Simulation summary

Task: estimate the r2SCAN result for tetragonal TiH2.
Answer: density 3.877 g/cm³, mean distance to the nearest neighbour 1.910 Å, lattice constant a 3.200 Å, lattice constant c 4.174 Å and shortest distance from Ti to another atom 1.910 Å
When it is measured, the density is 3.91 g/cm³ (face-centred tetragonal) and a = 4.44 Å (ε, face-centred tetragonal, face-centred tetragonal cell, cathodically formed hydride layer).

Task: estimate the r2SCAN result for WC-type MoC.
Answer: resistivity times mean free path, ρλ (in the basal plane) 16.00 10⁻¹⁶ Ω m² and resistivity times mean free path, ρλ (along c) 20.21 10⁻¹⁶ Ω m²

Task: estimate the LDA result for Ni3Ga (Pm-3m).
Answer: density 9.61 g/cm³ and states at Fermi level 1.09 per eV per atom

Task: estimate the r2SCAN result for WC-type MoP.
Answer: density 7.31 g/cm³, energy above competing phases -114 meV/atom, cohesive energy 5.22 eV/atom and states at Fermi level 0.37 per eV per atom
In the lab, it shows a density of 7.34 g/cm³ (hexagonal, 298 K).

Task: estimate the r2SCAN result for MgMn2N2 (C2/m, no. 12).
Answer: net moment 0.00 μB per atom

Task: estimate the HSE06 result for delafossite CuTaN2 (R-3m, no. 166).
Answer: computed least direct gap 1.73 eV

Task: estimate the r2SCAN result for UMoB4 (Cmmm).
Answer: magnetisation 0.00 T, size of the spin polarisation at Fermi level 0.0 % and lead of parallel spins over the best other order -31.5 meV per magnetic atom

Task: estimate the r2SCAN+U result for VSiO3 (R-3, no. 148).
Answer: computed least direct gap 3.63 eV

Task: estimate the r2SCAN result for ScI3Cl2 (C2/m, no. 12).
Answer: electronic permittivity 3.67

Task: estimate the r2SCAN+U fit to orders, Monte Carlo result for FeP2O6 (C2/c).
Answer: Néel temperature by the fit to orders 11 K

Q: What does r2SCANh give for CaSiP2 (I-42d, no. 122)?
A: The energy of formation is -0.81 eV per atom.

Q: What does PBEsol give for MnP-type PdGe (Pnma) (wavelength: 633, thickness: 10)?
A: The chroma C* is 2, the share of sunlight that a flat surface absorbs is 41 %, the transmittance of daylight through a film 10 nm thick is 20 %, the width of the hyperbolic range of photon energy is 0.00 eV, the contrast of the reflectance between polarisations at 633 nm is 6 points and the mean absorption of a small sphere in water from 400 to 700 nm is 14.0 μm² per μm³.